Within PBEsol + spin-orbit coupling, Hf3AlN [Cmcm] is found to have a (1/ρ)(dρ/dT) at 300 K of 0.38 % per K, an electrical resistivity at 77 K of 4.5 μΩ cm, a 8 nm wire resistivity at 300 K along the best of three axes of 20 μΩ cm, a current-weighted carrier mean free path ℓ (300 K) of 5.5 nm, a Drude scattering time τ at 300 K of 12 fs and a κ_el at 300 K from the Wiedemann–Franz relation of 25 W/(m·K). Within DFT-r2SCAN, Sr3Au2 [P4/mbm] is found to have a bulk modulus B of 34 GPa. V2Ru5Ge [Pbam] was studied in DFT-r2SCAN, where its number of 4p electrons per germanium atom in filled states equals 2.9 and its E_F-referenced center of mass of the occupied Ge 4p partial DOS equals -4.49 eV. Hole transport in wurtzite-derived Zn3MoN4 was studied in r2SCAN + spin-orbit coupling, where its thermoelectric power at 900 K and a carrier density of 1e+18 cm⁻³ equals 758 uV/K, its thermoelectric power at 900 K and a carrier density of 1e+19 cm⁻³ equals 560 uV/K, its thermoelectric power at 900 K and a carrier density of 1e+20 cm⁻³ equals 364 uV/K and its thermoelectric power at 900 K and a carrier density of 1e+21 cm⁻³ equals 188 uV/K. Within DFT-r2SCAN, LaPdAl4 [Pmma] is found to have a mean La Bader volume of 23.4 Å3, a mean Pd Bader volume of 32.4 Å3 and a mean Al Bader volume of 15.2 Å3. MnOs [Pm-3m] (double counting: fixed, bands: r2scan, kelvin: 600) was studied in r2SCAN+DMFT at 600 K with a fixed double counting, paramagnetic, where its DMFT-calculated electronic gap of the paramagnet equals 0.0 eV, its largest PM-state long-lived site magnetic moment along one axis calculated with DMFT equals 2.51 μ_B and its largest DMFT instantaneous local moment m_inst along the spin quantisation axis equals 2.94 μ_B. Within DFT-HSE06, Al3O3N [R-3m] is found to have a calculated direct gap E_g^dir of 5.86 eV and a bandgap calculated with spin–orbit coupling (SOC) of 5.86 eV. cuspidine-type Gd4Ga2O9 (300 K) was studied in DFT-r2SCAN, where its phonon frequency below which 50% of the heat is carried for a grain size of 100 nm equals 45 cm⁻¹ and its phonon frequency below which 90% of the heat is carried for a grain size of 100 nm equals 124 cm⁻¹. Substitutional chromium on the arsenic site (CrAs) in As2SO6 [P2_12_12] (under the most favorable growth conditions for the defect) was studied in r2SCAN+rVV10 with HSE06 band edges, where its defect formation energy at the valence band maximum (q = +1) equals 1.27 eV, its defect formation energy at the valence band maximum (q = 0) equals 2.24 eV, its defect formation energy at the valence band maximum (q = -1) equals 5.74 eV and its defect formation energy at the valence band maximum (q = -2) equals 10.62 eV. Within DFT (LDA), Cd3Hg3S2Se4 [P3m1] is found to have a V/N of 26.7 Å³/atom. a film of hexagonal NbN(10-10) on FeSe2(101) was studied in r2SCAN+rVV10 (remark: this method failed a lab check: work of separation), where its separation work equals 0.586 J m⁻². Within r2SCAN+rVV10, a film of NdTe(100) on cubic ZnS(110) (remark: this method failed a lab check: work of separation) is found to have a separation work of 0.60 J m⁻². a Hf3Ge2/Ge(110) Schottky contact was studied in r2SCAN with HSE06 band edges, where its φ_Bn equals 0.40 eV and its φ_Bp equals 0.25 eV. NaSrLaBr6 [P3] was studied in DFT-PBEsol, where its ΔE_f equals -2.13 eV per atom. VZnAl2 [I-4m2] was studied in DFT-r2SCAN, where its net magnetic moment μ equals 0.25 μ_B/atom. Substitutional lithium on the mercury site (LiHg) in HgCd2S3 [Cmc2_1] (under the most favorable growth conditions for the defect) was studied in r2SCAN+rVV10 with HSE06 band edges (remark: further charges may be stable), where its defect formation energy at the valence band maximum (q = +1) equals 0.99 eV and its defect formation energy at the valence band maximum (q = -1) equals 1.14 eV.